Simulation summary

Compound & Space group & Case & Functional & Remark & Result \\
\hline
W3ZnCd2Al6 & Fmmm & - & PET-OMat-S (machine-learned potential) & - & aggregate shear-wave velocity VS 3.300 km s⁻¹; θD from the mean sound velocity 430.3 K \\
CaZrO3 & Cmcm & at 600 K & DFT (r2SCAN) & - & ω at 50% κph accumulation 122 cm⁻¹; ω at 90% κph accumulation 355 cm⁻¹ \\
TiNBr/Bi2Te2Se van der Waals heterostructure & - & - & r²SCAN+rVV10 & unreliable, as it has next to no gap & interlayer binding energy 11.56 meV Å⁻²; van der Waals gap 3.583 Å \\
KNiAsF6 & P3 & - & r²SCAN+U & - & formation energy relative to the convex hull 139 meV per atom; ρ_calc 3.40 g/cm³ \\
Cu2InFeSe4 & I-42m & (1 0 0) face, 11.3 Å film & DFT-PBEsol & - & vacuum work function 4.58 eV \\
Fr2KTl3Cl6 & Amm2 & - & hybrid DFT (HSE06) & - & theoretical band gap 4.05 eV \\
V5Si3B & P6_3/mcm & - & DFT (r2SCAN) & metallic, and in good metals electrons carry most of the heat & B/G ratio 1.41; longitudinal speed of sound 8.85 km s⁻¹; S-wave velocity VS 5.35 km s⁻¹; Debye sound velocity vD 5.91 km s⁻¹; Debye temperature TD 771 K; theoretical minimum κL 2.1 W/mK \\
zinc-blende ZnTe(100) with a chalcopyrite CuInTe2(001) overlayer, lattice match 2 & - & - & hybrid DFT (HSE06) & not checked against measurements & valence band step from ZnTe to CuInTe2 0.52 eV; conduction band step from ZnTe to CuInTe2 -0.69 eV \\
WRuB6 & Imm2 & - & DFT (r2SCAN) & - & ρ_calc 8.58 g/cm³; energy relative to competing phases 13 meV per atom; cohesive energy (E_coh) 6.69 eV per atom; electronic DOS g(EF) 0.19 per eV per atom \\
InGaP2 & P3m1 & -1.5% biaxial strain in the (0001) plane & GFN1-xTB (tight binding) & - & strain energy per atom 4.965 meV per atom; direction-averaged in-plane stress σip (positive for tension) -2.246 GPa \\
CsLiNd2S4 & Cmcm & - & r²SCAN+rVV10 & 4f levels left out & theoretical minimum direct band gap 2.14 eV \\
Cs2TlInF6 & Fm-3m & - & DFT (r2SCAN) & - & V/N 21.1 Å³/atom \\